monoclinic Bi3AsSe3 (space group P2_1/m), (1 0 -1) facet, half a layer of Bi termination above Se, half a layer of As, half a layer of Bi and Bi | r²SCAN+rVV10 | azimuthally averaged tensile surface stress: 0.5 N/m
orthorhombic ZrSe3 (space group Cmcm), (1 3 0) facet, Se termination above Se and ZrSe | r²SCAN+rVV10 | azimuthally averaged tensile surface stress: 0.3 N/m
V8Cr2Ir (space group C2/m), (010) surface, ending in V8Cr2Ir over V8Cr2Ir | DFT-r2SCAN | azimuthally averaged tensile surface stress: 2.9 N/m
C15 LaRh2, (1 1 1) facet, half a layer of Rh termination above La | DFT-r2SCAN | azimuthally averaged tensile surface stress: 2.7 N/m
orthorhombic Zr3NiO (space group Cmcm), (0 0 1) facet, half a layer of O termination above Zr | DFT-r2SCAN | azimuthally averaged tensile surface stress: 0.1 N/m
orthorhombic CsCuBr3 (space group C222_1), (0 1 1) facet, half a layer of Br termination above CuBr | r²SCAN+rVV10 | azimuthally averaged tensile surface stress: 0.1 N/m
CuIn3P2Te2 (space group P-4m2), (001) surface, ending in half a plane of Cu over Te | r²SCAN+rVV10 | azimuthally averaged tensile surface stress: 0.1 N/m
orthorhombic BaNi2Ge (space group Pmmn), (0 1 0) facet, Ni termination above BaGe | DFT-r2SCAN | azimuthally averaged tensile surface stress: 0.5 N/m
orthorhombic Pr2AuP3 (space group Pnma), (0 0 1) facet, PrP termination above Au | DFT-r2SCAN | azimuthally averaged tensile surface stress: 0.2 N/m
Ti3Al4C6 (space group R-3m), (10-14) surface, ending in half a plane of Ti over Al and 2 C | DFT-r2SCAN | azimuthally averaged tensile surface stress: 0.7 N/m
CaPdSn (space group Pnma), (100) surface, ending in Ca over Sn | DFT-r2SCAN | azimuthally averaged tensile surface stress: 0.8 N/m
orthorhombic ScPdGa (space group Pnma), (1 0 0) facet, Sc termination above Ga | DFT-r2SCAN | azimuthally averaged tensile surface stress: 0.8 N/m
Hf2NbC3 (space group P-3m1), (10-12) surface, ending in Hf2NbC3 over Hf2NbC3 | DFT-r2SCAN | azimuthally averaged tensile surface stress: 3.0 N/m
monoclinic ZrSnF6 (space group P2/c), (0 1 0) facet, Sn termination above 2 F | r²SCAN+rVV10 | azimuthally averaged tensile surface stress: 0.7 N/m
tetragonal CaPdPtGe2 (space group P4/nmm), (1 0 1) facet, half a layer of Ca termination above PdGe | DFT-r2SCAN | azimuthally averaged tensile surface stress: 0.9 N/m
monoclinic Ba2P2S6 (space group P2_1/c), (0 1 1) facet, BaS termination above S | r²SCAN+rVV10 | azimuthally averaged tensile surface stress: 0.3 N/m
hcp Tl, (10-11) facet, Tl termination above Tl | DFT-r2SCAN | azimuthally averaged tensile surface stress: 0.9 N/m
tetragonal Zn2OS (space group I-42d), (1 1 0) facet, Zn termination above OS | DFT-r2SCAN | azimuthally averaged tensile surface stress: 0.0 N/m
tetragonal La2MgO4 (space group I4/mmm), (1 0 1) facet, half a layer of MgO termination above O | DFT-r2SCAN | azimuthally averaged tensile surface stress: 0.5 N/m
cubic BiPtTe (space group P2_13), (1 1 0) facet, half a layer of Te termination above BiPt2Te | r²SCAN+rVV10 | azimuthally averaged tensile surface stress: 1.8 N/m
trigonal BiGeTe3 (space group P-31m), (11-26) facet, Te (out of BiGeTe3) termination above Ge0.5Te1.5 (out of BiGeTe3), BiGe0.5Te1.5 (out of BiGeTe3), BiGeTe2 (out of BiGeTe3) and BiGeTe3 | r²SCAN+rVV10 | azimuthally averaged tensile surface stress: 0.1 N/m
BaZn2Sn2 (space group P4/nmm), (112) surface, ending in ZnSn over Ba2Zn2Sn2 | DFT-r2SCAN | azimuthally averaged tensile surface stress: 0.8 N/m
cubic Ni3Si (space group Pm-3m), (1 1 0) facet, half a layer of NiSi termination above 2 Ni | DFT-r2SCAN | azimuthally averaged tensile surface stress: 2.5 N/m
monoclinic ZrTaO4 (space group P2_1/c), (0 1 0) facet, O termination above O and ZrTa | DFT-r2SCAN | azimuthally averaged tensile surface stress: 0.7 N/m